Computed values

Within r2SCAN, Sn3SSe2 [C2/m] is found to have a calculated band-gap energy of 0.00 eV.
CoH5La [Immm] (at 4 GPa) was studied in PBEsol, where its calculated band-gap energy equals 0.00 eV.
Within r2SCAN, HfFe2P2 [I4/mmm] is found to have a calculated band-gap energy of 0.00 eV.
Cs2LiSb [F-43m] was studied in DD-RSH-CAM, where its calculated band-gap energy equals 1.71 eV.
Within HSE06, KAl2VO6 [C2/c] is found to have a calculated band-gap energy of 4.61 eV.
Pd3ScZn2 [P4/mmm] was studied in LDA (VWN), where its calculated band-gap energy equals 0.00 eV.
Within r2SCAN+U+rVV10, Br8Co2Fr3 [R-3m] is found to have a calculated band-gap energy of 0.00 eV.
Within HSE06, K2Co3ScF12 [C2/m] is found to have a calculated band-gap energy of 1.34 eV.